{"formula": "Ba2AgBr5", "sg": "C2/c, No. 15", "case": "on the lattice of AgPb2Br5", "xc": "LDA", "calculated direct gap Eg,dir [eV]": 2.232}
{"formula": "dicalcium stannate", "sg": "Pbam, No. 55", "case": "tin-119 Mössbauer spectra", "xc": "r²SCAN", "Sn IS vs. CaSnO3 or SnO2 [mm/s]": 0.27, "Sn quadrupole splitting [mm/s]": 1.19, "Sn-site Vzz [×10²¹ V/m²]": -13.1, "Sn-site field-gradient asymmetry parameter": 0.77}
{"formula": "ZnCaSrP2", "sg": "Cmc21, No. 36", "case": "carbon incorporated on the phosphorus sublattice (C_P), site 4a at 0 0.17 0.73", "xc": "DD-RSH-CAM", "remark": "further charges may be stable", "ε(0/-) − Ev [eV]": 0.31, "Ec − ε(0/-) [eV]": 0.91}
{"formula": "GeSiC", "sg": "P3m1, No. 156", "case": "at 6 GPa", "xc": "LDA", "cell volume per atom [Å³/atom]": 12.9}
{"formula": "Cd2SiAs4", "sg": "Pnma, No. 62", "xc": "r²SCAN", "average volume of cadmium atoms by Bader partitioning [Å³]": 22.3, "average volume of silicon atoms by Bader partitioning [Å³]": 14.2, "average volume of arsenic atoms by Bader partitioning [Å³]": 27.7}
{"formula": "CdAg2GeTeSe3", "sg": "Cm, No. 8", "case": "interstitial hydrogen atom (H_i), in the growth that favours it most", "xc": "r²SCAN+rVV10 with HSE06 band edges", "formation energy (charge +1, Fermi level at VBM) [eV]": 0.96, "formation energy (charge 0, Fermi level at VBM) [eV]": 1.64, "formation energy (charge -1, Fermi level at VBM) [eV]": 2.48}
{"formula": "Sn2AuLa", "sg": "P21/m, No. 11", "xc": "r²SCAN", "calculated band-gap energy [eV]": 0.00}
{"formula": "AlFe7", "sg": "I4/mmm, No. 139", "xc": "WC", "magnetic moment per atom [Bohr magnetons per atom]": 1.88}